HfZrMoPd [#216] by DFT (r2SCAN) => electronic density of states at the Fermi level N(E_F) 0.42 per eV per atom
La5ScSe6 [#12] by r2SCAN+rVV10 => electronic density of states at the Fermi level N(E_F) 0.64 per eV per atom